Computed values

When InS (space group P-6m2) is calculated with rev-vdW-DF2, the cell volume V is 212.9 Å³ and the number of atoms in the cell is 8.
When hexagonal Sc<sub>4</sub>InN<sub>2</sub>S (space group P-6m2) is calculated with r2SCAN, the conventional cell volume (Z = 1) is 126.3 Å³.
When Sc3Pt2In (space group P4/mmm) is calculated with MACE-MPA-0 (machine-learned potential), the unit cell volume is 117.3 Å³, the number of atoms in the cell is 6 and the volume per atom is 19.55 Å³.
We ran rev-vdW-DF2 on monoclinic Sn<sub>2</sub>ZrF<sub>8</sub> (space group C2/m) and found that its volume of the unit cell is 381.9 Å³ and its number of formula units Z is 2.
When Na2AgICl6 (space group P1) is calculated with r2SCAN+rVV10, the volume of the unit cell (10 atoms) is 273.7 Å³.
We ran r2SCAN+rVV10 on orthorhombic Au<sub>3</sub>NbTe<sub>4</sub> (space group Fmm2) and found that its unit cell volume (32 atoms) is 924.8 Å³.
We ran PBE0 on AgAlTe2 (space group I-42d) and found that its unit cell volume is 492.5 Å³ and its number of formula units Z is 4.
We ran optB88-vdW on hexagonal BaTiO3 (space group P63/mmc) and found that its unit-cell volume is 406.6 Å³ and its number of formula units Z is 6.